First-principles data

rhombohedral ordered AuSn0.5Ge0.5 (No. 166), 119Sn Mössbauer spectrum / r²SCAN / chemical isomer shift of tin relative to SnO2 or CaSnO3 2.48 mm/s / electric quadrupole splitting at the tin nucleus 0.06 mm/s / electric field gradient Vzz at Sn -0.70 ×10²¹ V/m² / EFG asymmetry (Sn) 0.04
monoclinic CeInSn2Br8 (No. 10), 119Sn Mössbauer spectrum / r²SCAN / chemical isomer shift of tin relative to SnO2 or CaSnO3 4.19 mm/s / electric quadrupole splitting at the tin nucleus 0.34 mm/s / electric field gradient Vzz at Sn -4.09 ×10²¹ V/m² / EFG asymmetry (Sn) 0.32